DFT results

| crystal | space group | theory | result |
|---|---|---|---|
| TlTe2 | #164 | r2SCAN+rVV10 | conventional cell volume (3 atoms) 93.63 Å³ |
| CdRbSbCl6 | #149 | OFR2 | conventional cell volume 282.8 Å³; number of atoms in the cell 9; volume per atom 31.42 Å³ |
| TiHf5C6 | #12 | r2SCAN meta-GGA | conventional cell volume (Z = 2) 291.1 Å³; volume per atom 12.13 Å³ |
| xenotime-type lanthanum phosphate | - | SevenNet-l3i5 (machine-learned potential) | conventional cell volume 336.1 Å³; number of atoms in the cell 24 |